First-principles data

When C<sub>14</sub>H<sub>6</sub>Ag<sub>2</sub>N<sub>2</sub>NiO<sub>10</sub> (P-1) is calculated with r2SCAN+rVV10, the energy above the convex hull is 335 meV per atom, the cohesive energy E<sub>c</sub> is 5.30 eV atom⁻¹ and the mass per unit volume is 2.90 g cm⁻³.
We ran r2SCAN on SrGeO3 (P21/c) and found that its energy above the convex hull is 79 meV per atom, its cohesive energy E<sub>c</sub> is 5.28 eV atom⁻¹ and its mass per unit volume is 4.40 g cm⁻³. In experiments on SrGeO3 (triclinic, P-1), the density is 4.47 g/cm³ (direct density measurement).
When PtS<sub>4</sub>Ti (C2/m) is calculated with r2SCAN+rVV10, the energy above the convex hull is 81 meV per atom, the cohesive energy E<sub>c</sub> is 4.79 eV atom⁻¹, the mass per unit volume is 5.29 g cm⁻³ and the heat of formation with spin-orbit effects included is -0.901 eV atom⁻¹.
We ran r2SCAN+U on Ag<sub>2</sub>Cu<sub>4</sub>F<sub>9</sub> (P-1) and found that its energy above the convex hull is 111 meV per atom and its mass per unit volume is 5.46 g cm⁻³.
When C<sub>3</sub>Dy<sub>2</sub>O<sub>9</sub> (I2<sub>1</sub>3) is calculated with r2SCAN (remark: 4f levels left out), the energy above the convex hull is 0.0 meV per atom and the mass per unit volume is 4.46 g cm⁻³.
We ran r2SCAN+rVV10 on CsNa2TeCl (No. 63) and found that its energy above the convex hull is 13 meV per atom, its cohesive energy E<sub>c</sub> is 2.96 eV atom⁻¹, its mass per unit volume is 3.39 g cm⁻³ and its heat of formation with spin-orbit effects included is -1.587 eV atom⁻¹.
When AgInO<sub>8</sub>W<sub>2</sub> (C2/c) is calculated with r2SCAN, the energy above the convex hull is 0.0 meV per atom, the cohesive energy E<sub>c</sub> is 5.64 eV atom⁻¹, the mass per unit volume is 7.96 g cm⁻³ and the heat of formation with spin-orbit effects included is -1.972 eV atom⁻¹.
We ran r2SCAN+rVV10 on CuLuRaSe<sub>3</sub> (Cmcm) and found that its energy above the convex hull is 0.0 meV per atom, its cohesive energy E<sub>c</sub> is 4.85 eV atom⁻¹, its mass per unit volume is 7.58 g cm⁻³ and its heat of formation with spin-orbit effects included is -1.768 eV atom⁻¹.
We ran r2SCAN+rVV10 on C<sub>7</sub>H<sub>4</sub>Ag<sub>3</sub>O<sub>5</sub>P (P2<sub>1</sub>/c) and found that its energy above the convex hull is 256 meV per atom, its cohesive energy E<sub>c</sub> is 5.07 eV atom⁻¹ and its mass per unit volume is 3.98 g cm⁻³.
When Cl<sub>6</sub>CuFr<sub>2</sub>Mn (I4/mmm) is calculated with r2SCAN+U+rVV10, the energy above the convex hull is 17 meV per atom, the mass per unit volume is 4.88 g cm⁻³ and the heat of formation with spin-orbit effects included is -1.653 eV atom⁻¹.
We ran r2SCAN on ordered Rb<sub>1.5</sub>Li<sub>0.5</sub>ZnF<sub>4</sub> (P-3m1) and found that its energy above the convex hull is 83 meV per atom, its cohesive energy E<sub>c</sub> is 3.79 eV atom⁻¹ and its mass per unit volume is 3.99 g cm⁻³.
When ZrS2 (R-3m) is calculated with r2SCAN+rVV10, the energy above the convex hull is 0.0 meV per atom, the cohesive energy E<sub>c</sub> is 5.84 eV atom⁻¹ and the mass per unit volume is 3.72 g cm⁻³. In the lab, ZrS2 (C6 (CdI2 type), P-3m1) shows a density of 3.87 g/cm³ (298 K). In the lab, ZrS2 (P-3m1) shows a cohesive energy of 5.98 eV per atom (heats of formation).
We ran r2SCAN on F<sub>3</sub>SrTl (R3c) and found that its energy above the convex hull is 89 meV per atom, its cohesive energy E<sub>c</sub> is 4.51 eV atom⁻¹, its mass per unit volume is 5.77 g cm⁻³ and its heat of formation with spin-orbit effects included is -3.171 eV atom⁻¹.
When Co5O8 (C2) is calculated with r2SCAN+U, the energy above the convex hull is 98 meV per atom and the mass per unit volume is 5.46 g cm⁻³.
When CFeKO<sub>7</sub>P (P2<sub>1</sub>) is calculated with r2SCAN+U, the energy above the convex hull is 85 meV per atom and the mass per unit volume is 2.44 g cm⁻³.
We ran r2SCAN+rVV10 on Cl<sub>6</sub>Rb<sub>2</sub>SnTl<sub>2</sub> (C2/m) and found that its energy above the convex hull is 68 meV per atom, its cohesive energy E<sub>c</sub> is 3.17 eV atom⁻¹, its mass per unit volume is 4.04 g cm⁻³ and its heat of formation with spin-orbit effects included is -1.527 eV atom⁻¹.
We ran r2SCAN on Li<sub>5</sub>O<sub>5</sub>Ta (C2/c) and found that its energy above the convex hull is 42 meV per atom, its cohesive energy E<sub>c</sub> is 5.22 eV atom⁻¹, its mass per unit volume is 4.34 g cm⁻³ and its heat of formation with spin-orbit effects included is -2.487 eV atom⁻¹.
We ran r2SCAN+U on MnNiO<sub>6</sub>Ti<sub>2</sub> (R3) and found that its energy above the convex hull is 4 meV per atom and its mass per unit volume is 4.83 g cm⁻³.
We ran r2SCAN+rVV10 on AcKSe<sub>4</sub>Sr<sub>2</sub> (P2/m) and found that its energy above the convex hull is 38 meV per atom, its cohesive energy E<sub>c</sub> is 4.64 eV atom⁻¹, its mass per unit volume is 4.97 g cm⁻³ and its heat of formation with spin-orbit effects included is -2.202 eV atom⁻¹.
When AsAuCa<sub>2</sub> (Fm-3m) is calculated with r2SCAN, the energy above the convex hull is 57 meV per atom, the cohesive energy E<sub>c</sub> is 3.71 eV atom⁻¹, the mass per unit volume is 6.20 g cm⁻³ and the heat of formation with spin-orbit effects included is -1.079 eV atom⁻¹.
We ran r2SCAN+rVV10 on AgAuBaSiTe<sub>4</sub> (C2) and found that its energy above the convex hull is 33 meV per atom, its cohesive energy E<sub>c</sub> is 3.60 eV atom⁻¹, its mass per unit volume is 6.37 g cm⁻³ and its heat of formation with spin-orbit effects included is -0.584 eV atom⁻¹.
We ran r2SCAN+rVV10 on C<sub>5</sub>H<sub>5</sub>Cs (Pnma) and found that its energy above the convex hull is 49 meV per atom, its cohesive energy E<sub>c</sub> is 4.78 eV atom⁻¹ and its mass per unit volume is 2.45 g cm⁻³.
When MgCrF4 (C2/c) is calculated with r2SCAN+U, the energy above the convex hull is 40 meV per atom and the mass per unit volume is 3.56 g cm⁻³.
When La2Co2O7 (I-4) is calculated with r2SCAN+U, the energy above the convex hull is 188 meV per atom and the mass per unit volume is 6.00 g cm⁻³.
When BaSrCaMgSi2O8 (P3m1) is calculated with r2SCAN, the energy above the convex hull is 14 meV per atom, the cohesive energy E<sub>c</sub> is 6.09 eV atom⁻¹ and the mass per unit volume is 4.40 g cm⁻³.
We ran r2SCAN+rVV10 on C<sub>28</sub>H<sub>22</sub>N<sub>4</sub> (P-1) and found that its energy above the convex hull is 195 meV per atom, its cohesive energy E<sub>c</sub> is 5.28 eV atom⁻¹ and its mass per unit volume is 1.44 g cm⁻³.
When AgC<sub>2</sub>O<sub>6</sub>Rb<sub>2</sub> (C2/m) is calculated with r2SCAN, the energy above the convex hull is 0.0 meV per atom, the cohesive energy E<sub>c</sub> is 4.82 eV atom⁻¹ and the mass per unit volume is 3.77 g cm⁻³.
When C<sub>4</sub>H<sub>4</sub>CoN<sub>2</sub>O<sub>6</sub>V<sub>2</sub> (C2/c) is calculated with r2SCAN+rVV10, the energy above the convex hull is 150 meV per atom, the cohesive energy E<sub>c</sub> is 5.38 eV atom⁻¹ and the mass per unit volume is 2.77 g cm⁻³.
We ran r2SCAN on Cu<sub>2</sub>MnS<sub>3</sub>SeSn (Cm) and found that its energy above the convex hull is 20 meV per atom, its cohesive energy E<sub>c</sub> is 3.78 eV atom⁻¹, its mass per unit volume is 4.68 g cm⁻³ and its heat of formation with spin-orbit effects included is -0.571 eV atom⁻¹.
We ran r2SCAN on CaRh3O6 (P21/m) and found that its energy above the convex hull is 84 meV per atom, its cohesive energy E<sub>c</sub> is 4.92 eV atom⁻¹ and its mass per unit volume is 6.67 g cm⁻³.
We ran r2SCAN on alpha-GaLiO<sub>2</sub> and found that its energy above the convex hull is 38 meV per atom, its cohesive energy E<sub>c</sub> is 4.70 eV atom⁻¹ and its mass per unit volume is 5.13 g cm⁻³. Experimentally, GaLiO2 (orthorhombic, Pna21) has a density of 4.17 g/cm³ (single crystal).
When CaCs<sub>4</sub>F<sub>12</sub>Pb<sub>3</sub> (Im-3m) is calculated with r2SCAN, the energy above the convex hull is 16 meV per atom, the cohesive energy E<sub>c</sub> is 4.14 eV atom⁻¹, the mass per unit volume is 5.48 g cm⁻³ and the heat of formation with spin-orbit effects included is -2.896 eV atom⁻¹.